We ran DFT-r2SCAN on Pd2LaCaP2 [P-3m1] and found that its absorption of a small sphere in water (400 to 700 nm) is 17 μm²/μm³ and its absorption of a small sphere in water (700 to 1350 nm) is 9.0 μm²/μm³.
We ran r2SCAN+rVV10 on BiLaSe [I4/mmm] and found that its absorption of a small sphere in water (400 to 700 nm) is 21 μm²/μm³ and its absorption of a small sphere in water (700 to 1350 nm) is 8.0 μm²/μm³.